Calculated properties

rhombohedral NbZrC$_{2}$ in R$\bar{3}$m by PBEsol => volume of the unit cell (hexagonal axes, Z = 3) 141.5 Å³
Ta3FeAl2B in Fd-3m by PBE => volume of the unit cell (112 atoms) 1602 Å³
zinc-blende ZnS by LAK => volume of the unit cell (Z = 4) 163.3 Å³
tetragonal NbTiAs in P4/nmm by r2SCAN => volume of the unit cell (Z = 2) 97.32 Å³, volume per atom 16.22 Å³
cubic GaAu$_{2}$Mg in Fm$\bar{3}$m by revTPSS => volume of the unit cell 267.7 Å³, number of atoms in the cell 16
rhombohedral CaNa$_{2}$Si$_{4}$ in R$\bar{3}$m by r2SCAN => volume of the unit cell (hexagonal axes) 513.9 Å³, number of formula units Z 3
AuGaCl4 in I-4 by r2SCANh => volume of the unit cell 332.9 Å³, number of formula units Z 2
CsCoFeO4 in R3 by r2SCAN+U => volume of the unit cell (hexagonal axes, 21 atoms) 413.5 Å³
monoclinic Zr$_{3}$Ca$_{2}$SrN$_{6}$ in C2/m by PET-OMat-S (machine-learned potential) => volume of the unit cell 333.6 Å³, number of atoms in the cell 24
monoclinic NbTa$_{2}$CN$_{2}$ in Pm by MACE-MPA-0 (machine-learned potential) => volume of the unit cell 70.07 Å³, number of formula units Z 1
orthorhombic SnCu$_{2}$Te$_{2}$S in Imm2 by r2SCAN => volume of the unit cell 307.4 Å³, number of formula units Z 2
Co3Si2 in R-3m by optPBE-vdW => volume of the unit cell (hexagonal axes) 361.9 Å³, number of atoms in the cell 30, volume per atom 12.06 Å³
tetragonal PbTa$_{2}$Se in P4/nmm by r2SCAN => volume of the unit cell 182.6 Å³, number of atoms in the cell 8
BeHgCdTe3 in Imm2 by GAM => volume of the unit cell 400.4 Å³, number of atoms in the cell 12
trigonal Zr$_{2}$BaN$_{3}$ in P$\bar{3}$m1 by r2SCAN => volume of the unit cell (Z = 1) 87.36 Å³, volume per atom 14.56 Å³
rhombohedral MoNaO$_{2}$ in R$\bar{3}$m by r2SCAN => volume of the unit cell (hexagonal axes) 126.0 Å³, number of formula units Z 3
BeSnN2 in Pna21 by r2SCAN+rVV10 => volume of the unit cell (Z = 4) 173.9 Å³
rhombohedral FeNaSe$_{3}$ in R$\bar{3}$ by HSE06 => volume of the unit cell (hexagonal axes) 711.8 Å³, number of formula units Z 6
monoclinic ZnTi$_{2}$N in C2/m by optPBE-vdW => volume of the unit cell 106.1 Å³, number of formula units Z 2, volume per atom 13.26 Å³
tetragonal Mg$_{2}$AuNi in P4/mmm by revPBE => volume of the unit cell 66.50 Å³, number of atoms in the cell 4
monoclinic Pr₂MgPdO₆ in P2₁/c by r2SCAN => volume of the unit cell 243.4 Å³, number of atoms in the cell 20, volume per atom 12.17 Å³
VS in Pnma by PBEsol => volume of the unit cell 104.8 Å³, number of atoms in the cell 8, volume per atom 13.10 Å³
tetragonal In$_{4}$GeSb$_{2}$Te in I$\bar{4}$2m by r2SCAN => volume of the unit cell 544.2 Å³, number of atoms in the cell 16
hexagonal AuRb in P6$_{3}$/mmc by PBE => volume of the unit cell 224.1 Å³, number of formula units Z 2, volume per atom 56.02 Å³
B1 ZrN by r2SCAN => volume of the unit cell 96.55 Å³, number of formula units Z 4
Pd5Pb in C2/m by HISS => volume of the unit cell 192.2 Å³, number of formula units Z 2
Zr4CN3 in Pmmm by PET-OMAD-S (machine-learned potential) => volume of the unit cell (8 atoms) 96.16 Å³, volume per atom 12.02 Å³
orthorhombic AlCuRu in Fmmm by HSEsol => volume of the unit cell 313.5 Å³, number of atoms in the cell 24
tetragonal Mn$_{2}$ThP$_{2}$ in I4/mmm by r2SCAN => volume of the unit cell 171.0 Å³, number of atoms in the cell 10
YPt5 in Cm by r2SCAN => volume of the unit cell (12 atoms) 208.8 Å³
TiW2O8 in C2/m by rVV10 => volume of the unit cell (22 atoms) 307.8 Å³
cubic InCuAu$_{2}$ in Fm$\bar{3}$m by r2SCAN => volume of the unit cell 271.9 Å³, number of atoms in the cell 16, volume per atom 16.99 Å³